Simulation summary

r2SCAN+U predicts that Ba3Fe2O9Ti (P-3m1) has a nearest-neighbour bond length d(Fe–O) of 1.98 Å, a nearest-neighbour bond length d(Ti–O) of 1.99 Å and a nearest-neighbour bond length d(Ba–O) of 2.80 Å.
r2SCAN meta-GGA predicts that PrFeSi (P4/nmm) has a nearest-neighbour bond length d(Fe–Si) of 2.42 Å and a nearest-neighbour bond length d(Pr–Fe) of 3.06 Å.
r2SCAN meta-GGA gives Ba2Ge5Pd3 (Ibam) a nearest-neighbour bond length d(Pd–Ge) of 2.56 Å and a nearest-neighbour bond length d(Ba–Ge) of 3.36 Å.
r2SCAN meta-GGA predicts that Ag2Mg (Cmcm) has a nearest-neighbour bond length d(Mg–Ag) of 2.84 Å and a shortest Ag–Ag bond length of 2.86 Å.